With DFT (r2SCAN), we obtain for Ta2RuPt (No. 139) a unit cell volume (8 atoms) of 127.3 Å³. Calculations on orthorhombic potassium niobate with PW91 yield a conventional cell volume (Z = 2) of 136.5 Å³. Calculations on AlSiTe (No. 12) with rVV10 yield a unit cell volume of 333.8 Å³ and a number of formula units Z of 4. With DFT-PBE, we obtain for HfSiN2 (P-6m2) a unit cell volume of 40.56 Å³ and a number of atoms in the cell of 4. Calculations on RbCsPdC2 (No. 156) with PET-OMAD-S (machine-learned potential) yield a conventional cell volume of 135.2 Å³ and a number of formula units Z of 1. With WC, we obtain for CsMgCuSe2 (No. 67) a cell volume (20 atoms) of 553.7 Å³ and a volume per atom of 27.68 Å³. Calculations on Al4N2PAs (No. 8) with hybrid DFT (HSE06) yield a volume of the unit cell of 247.0 Å³, a number of formula units Z of 2 and a volume per atom of 15.44 Å³. With PET-OMat-S (machine-learned potential), we obtain for BaGaAlS4 (P4/nbm) a cell volume V (Z = 2) of 374.6 Å³. With r2SCAN+U, we obtain for YTiO3 (P-1) a unit cell volume (20 atoms) of 259.2 Å³. With Stillinger-Weber (force field), we obtain for CdZnTe2 (R3m) a volume of the conventional unit cell (hexagonal axes) of 372.2 Å³ and a number of formula units Z of 3. Calculations on Ti4O5 (No. 87) with MS-B86bl yield a volume of the conventional unit cell (18 atoms) of 184.4 Å³. Calculations on ZnCdPbO3 (No. 99) with DFT (LDA) yield a cell volume V of 175.5 Å³, a number of atoms in the cell of 12 and a volume per atom of 14.62 Å³.